Computed values

hybrid DFT (HSE06) predicts that the Na_i defect in a-Al50N50 (at.%) (site-averaged) (remark: this method failed its lab check in oxides; a learned potential made the glass; the carrier often lies away from the defect) has a transition level above valence band (+1/0) of 3.07 eV and a transition level below conduction band (+1/0) of 0.45 eV. PBE0 predicts that C on O's site next to In on Ga's site in β-Ga2O3 (space group C2/m) (remark: C_O–In_Ga(+4) may not be converged) has a transition level above valence band (+4/+3) of 2.48 eV. r²SCAN with HSE06 band edges predicts that the V_O defect in trigonal ordered Ba0.5Sr0.5ZnOSe (space group P3m1, #156) (crystallographic site 1c: x/a = 2/3, y/b = 1/3, z/c = 0.45) (remark: further charges may be stable) has a transition level above valence band (+2/+1) of 1.42 eV, a transition level below conduction band (+2/+1) of 1.72 eV, a transition level above valence band (+1/0) of 1.76 eV and a transition level below conduction band (+1/0) of 1.38 eV. DFT (r2SCAN) predicts that the Ag_i defect in a-Nb28.57O71.43 (at.%) (site-averaged) (remark: the same calculation in HSE06 failed its lab check; a learned potential made the glass; only 2 of 6 sites gave a value) has a transition level above valence band (0/-1) of 3.20 eV and a transition level above valence band (+1/-1) of 3.19 eV. DFT (r2SCAN) gives Lu_Hf–Sr_Hf in monoclinic HfO2 (space group P2_1/c, #14) (remark: the host may rearrange around Lu_Hf–Sr_Hf(0); the host may rearrange around Lu_Hf–Sr_Hf(-1)) a transition level above valence band (0/-1) of 0.15 eV. hybrid DFT (HSE06) predicts that the H_i defect in NASICON-type RbSn2P3O12 has a transition level above valence band (+1/-1) of 4.53 eV and a transition level below conduction band (+1/-1) of 1.17 eV. r²SCAN with HSE06 band edges gives the Cl_O defect in orthorhombic BaCl2·H2O (space group Pnma, #62) a transition level above valence band (+1/-1) of 2.75 eV and a transition level below conduction band (+1/-1) of 3.87 eV. r²SCAN with HSE06 band edges predicts that interstitial Ta in LuTaO4 (space group I41/a) (remark: further charges may be stable; From another starting structure this defect rearranged the whole cell, so a lower form exists, its energies are upper limits, and its levels may be wrong) has a transition level above valence band (0/-1) of 4.93 eV and a transition level below conduction band (0/-1) of 1.08 eV. hybrid DFT (HSE06) gives Cl on O's site in Ti3Sn7O20 (space group Cmmm) (site 8o at 0.2 0 0.3) (remark: further charges may be stable) a transition level above valence band (+1/0) of 3.16 eV and a transition level below conduction band (+1/0) of 0.54 eV. r²SCAN with HSE06 band edges gives the Pd_Ta defect in orthorhombic tantalum palladium selenide (Ta2Pd3Se8) (space group Pbam, #55) a transition level above valence band (+1/0) of 0.53 eV, a transition level below conduction band (+1/0) of 0.71 eV, a transition level above valence band (0/-1) of 0.79 eV and a transition level below conduction band (0/-1) of 0.45 eV. hybrid DFT (HSE06) predicts that the Mo_Th defect in monoclinic rubidium thorium molybdenum oxide (Rb4ThMo4O16) (space group C2/c, #15) has a transition level above valence band (+2/+1) of 1.89 eV, a transition level below conduction band (+2/+1) of 3.26 eV, a transition level above valence band (+1/0) of 2.80 eV, a transition level below conduction band (+1/0) of 2.34 eV, a transition level above valence band (0/-1) of 3.90 eV and a transition level below conduction band (0/-1) of 1.24 eV. hybrid DFT (HSE06) gives Al on C's site next to a vacancy of C in C (space group Fd-3m) (remark: Al_C–v_C(-3) may not be converged) a transition level above valence band (-2/-3) of 3.68 eV and a transition level below conduction band (-2/-3) of 1.62 eV. hybrid DFT (HSE06) gives the Al_Ge defect in β-Ge3N4 (space group P6_3/m, #176) (remark: further charges may be stable) a transition level above valence band (0/-1) of 0.77 eV and a transition level below conduction band (0/-1) of 2.94 eV. PBE0 predicts that V_Zr–H_i in ordered Hf0.5Zr0.5O2 (space group Pc, #7) (ordered alloy) (remark: v_Zr–H_i(-5) may not be converged) has a transition level above valence band (-3/-5) of 5.47 eV. r²SCAN with HSE06 band edges predicts that the Pb_Bi defect in monoclinic bismuth indium molybdenum oxide (Bi3InMo2O12) (space group C2/c, #15) (4e Wyckoff site, (x, y, z) = (0, 0.16, 0.25)) has a transition level above valence band (0/-1) of 0.94 eV and a transition level below conduction band (0/-1) of 3.02 eV. DFT (r2SCAN) gives Si_Al–Ti_Al in sapphire (Al2O3) a transition level above valence band (+2/+1) of 3.13 eV, a transition level above valence band (+1/0) of 5.08 eV, a transition level above valence band (0/-1) of 6.24 eV, a transition level above valence band (-1/-2) of 6.60 eV, a transition level above valence band (-2/-3) of 7.14 eV and a transition level above valence band (-3/-4) of 7.24 eV. hybrid DFT (HSE06) predicts that N on Se's site in wurtzite BeSe (space group P63mc) has a transition level above valence band (0/-1) of 0.19 eV and a transition level below conduction band (0/-1) of 3.93 eV. r²SCAN with HSE06 band edges predicts that Ba vacancy in Ba4Ti3O10 (space group Fmm2) (site 8c at 0 0.2 0.0) (remark: further charges may be stable) has a transition level above valence band (+2/0) of 0.64 eV, a transition level below conduction band (+2/0) of 3.20 eV, a transition level above valence band (0/-2) of 0.67 eV and a transition level below conduction band (0/-2) of 3.18 eV. hybrid DFT (HSE06) gives the N_O defect in triclinic C18H12Lu2O14 (space group P-1, #2) (atomic position 2i: 0.03, 0.54, 0.62) a transition level above valence band (0/-1) of 2.74 eV and a transition level below conduction band (0/-1) of 1.59 eV. r²SCAN with HSE06 band edges gives the Li_Ca defect in anorthite (Al2CaSi2O8) (space group P-1, #2) (atomic position 2i: 0.19, 0.08, 0.08) (remark: further charges may be stable) a transition level above valence band (0/-1) of 1.85 eV and a transition level below conduction band (0/-1) of 4.87 eV. hybrid DFT (HSE06) gives the V_S defect in monoclinic Sb2S3 (space group C2/m, #12) (atomic position 4i: 0.43, 0, 0.15) (remark: further charges may be stable) a transition level above valence band (+2/-2) of 1.29 eV and a transition level below conduction band (+2/-2) of 0.47 eV. hybrid DFT (HSE06) gives the Ga_Zr defect in baddeleyite (ZrO2) (remark: the host may rearrange around Ga_Zr(+1)) a transition level above valence band (+1/0) of 0.48 eV and a transition level below conduction band (+1/0) of 4.73 eV. hybrid DFT (HSE06) predicts that the Cl_O defect in kotoite-type Mg3B2O6 (8h site at (0.2, 0.7, 0.36)) has a transition level above valence band (+1/-1) of 5.05 eV and a transition level below conduction band (+1/-1) of 2.22 eV. DD-RSH-CAM predicts that the Nb_Zr defect in tetragonal ordered Zr0.75Ti0.25O2 (space group I-42m, #121) (Wyckoff 4d, x = 0, y = 0.5, z = 0.25) (remark: further charges may be stable) has a transition level above valence band (+1/0) of 4.21 eV and a transition level below conduction band (+1/0) of 1.93 eV. DD-RSH-CAM predicts that the Cu_i defect in cubic lithium oxide (Li2O) (space group Fm-3m, #225) has a transition level above valence band (+3/+2) of 0.09 eV, a transition level below conduction band (+3/+2) of 9.02 eV, a transition level above valence band (+2/+1) of 3.64 eV and a transition level below conduction band (+2/+1) of 5.48 eV. hybrid DFT (HSE06) gives S on Ge's site in K3Ge(OH)S3·H2O (space group P-1) a transition level above valence band (+2/0) of 1.66 eV, a transition level below conduction band (+2/0) of 2.62 eV, a transition level above valence band (0/-2) of 2.94 eV and a transition level below conduction band (0/-2) of 1.34 eV. r²SCAN+rVV10 with HSE06 band edges predicts that the V_As defect in cubic ordered GaSb0.75As0.25 (space group P-43m, #215) (remark: further charges may be stable) has a transition level above valence band (+1/-1) of 0.21 eV and a transition level below conduction band (+1/-1) of 0.26 eV. DFT (r2SCAN) gives P at the Ga position in non-crystalline InGaZnO4 (site average) (remark: the same calculation in HSE06 failed its lab check; a learned potential made the glass; only 3 of 6 sites gave a value) a transition level above valence band (+2/0) of 2.08 eV. r²SCAN+rVV10 with HSE06 band edges predicts that the V_Sr defect in orthorhombic strontium aluminum arsenide (Sr3AlAs3) (space group Cmce, #64) (frac. coords [0, 0.17, 0.15], Wyckoff symbol 8f) (remark: further charges may be stable) has a transition level above valence band (-1/-2) of 0.60 eV and a transition level below conduction band (-1/-2) of 0.98 eV. hybrid DFT (HSE06) gives interstitial O in InGaO3 (space group R-3) a transition level above valence band (0/-2) of 3.29 eV and a transition level below conduction band (0/-2) of 0.13 eV. r²SCAN with HSE06 band edges predicts that the Al_Sn defect in orthorhombic SnBeAsP (space group I2_12_12_1, #24) has a transition level above valence band (0/-1) of 0.03 eV and a transition level below conduction band (0/-1) of 1.35 eV. hybrid DFT (HSE06) gives the Ge_i defect in orthorhombic Mg2GeO4 (space group Pnma, #62) a transition level above valence band (+2/0) of 4.22 eV and a transition level below conduction band (+2/0) of 1.26 eV.